Simulation summary

According to r²SCAN, RuIr₂ in P-3m1, #164 has a bulk modulus B0 of 365 GPa. According to r2SCAN+rVV10, MgSnSb in P21/m has an average Bader volume per Mg atom of 7.9 Å^3, an average Bader volume per Sn atom of 28.9 Å^3 and an average Bader volume per Sb atom of 44.7 Å^3. According to r²SCAN, a Cu₃Te₂(100) slab in P2₁/m, #11 has a surface formation energy of 0.1 J m⁻². At the r²SCAN level, Sb substituting for V (site 1 of 3) in V5S8 in C2/m (1 in 10) shows a density of states within about 0.4 eV of the Fermi energy of 0.446 states/eV per atom, a spin polarization around the Fermi energy of 22.47 %, a net magnetic moment of the simulation cell (spin only) of 8.011 μB and a maximum local spin moment of 1.836 μB.